1. SnSb2 in #164: r²SCAN+rVV10 unit cell volume (3 atoms) 85.74 Å³
2. WKCsF6 in #131: PET-MAD-S 1.6 (machine-learned potential) unit cell volume 328.3 Å³, number of atoms in the cell 18
3. Mg2BiNa3O6 in #12: DFT (r2SCAN) unit cell volume 275.8 Å³, number of atoms in the cell 24
4. LiRhS2 in R-3m: DFT (r2SCAN) unit cell volume (hexagonal axes) 189.5 Å³, number of formula units Z 3
5. manganese disilicide (MnSi2) in #181: optPBE-vdW unit cell volume 107.6 Å³, number of formula units Z 3
6. Ni3Ir7Pr4C4 in #166: DFT (PBE) unit cell volume (hexagonal axes, 54 atoms) 805.7 Å³, volume per atom 14.92 Å³
7. Ba2SnTe3 in P-3m1: DFT (r2SCAN) unit cell volume 241.3 Å³, number of formula units Z 1, volume per atom 40.22 Å³
8. KMn3NbO9 in Pmn21: PBE+U unit cell volume 356.2 Å³, number of formula units Z 2
9. spinel magnesium gallium oxide in #227: PET-MAD-S 1.6 (machine-learned potential) unit cell volume (Z = 8) 580.8 Å³, volume per atom 10.37 Å³
10. In3GaP4 in P-43m: DFT (PBE) unit cell volume (8 atoms) 199.6 Å³, volume per atom 24.95 Å³
11. Nb7Ti4Zr7TlRb4O42 in #1: hybrid DFT (HSE06) unit cell volume 1082 Å³, number of atoms in the cell 65, volume per atom 16.64 Å³
12. ordered ScAs0.5P0.5 in #123: PET-OMat-S (machine-learned potential) unit cell volume 79.01 Å³, number of atoms in the cell 4, volume per atom 19.75 Å³
13. VMnF5 in #15: PBE+U unit cell volume 391.7 Å³, number of formula units Z 4
14. rutile SnO2 in P42/mnm: r²SCAN+D3(BJ)-ATM unit cell volume (Z = 2) 72.15 Å³
15. NiIrMn6N2 in #123: PET-OMat-S (machine-learned potential) unit cell volume 111.8 Å³, number of atoms in the cell 10
16. GeMo2C2Sn in I-4m2: DFT (PBEsol) unit cell volume 198.7 Å³, number of formula units Z 2, volume per atom 16.56 Å³
17. rock-salt AlAs in Fm-3m: GFN1-xTB (tight binding) unit cell volume 132.3 Å³, number of formula units Z 4
18. InFe2Y3 in #123: PET-OMat-S (machine-learned potential) unit cell volume 133.4 Å³, number of formula units Z 1
19. Nb3Co2Cu in P-3m1: optB88-vdW unit cell volume (Z = 1) 87.62 Å³
20. LaVO4 in I41/a: DFT (r2SCAN) unit cell volume (24 atoms) 322.9 Å³
21. Cu2InGaO4 in P-3m1: PBE+D3 unit cell volume (8 atoms) 102.0 Å³
22. BaZrSb2O8 in P-3m1: PBEsol+D3(BJ) unit cell volume (Z = 1) 208.4 Å³
23. PbV2O7 in Pa-3: r²SCAN+U unit cell volume 720.8 Å³, number of atoms in the cell 40
24. Zn2SeS in Pmn21: DFT (PBEsol) unit cell volume 165.7 Å³, number of formula units Z 2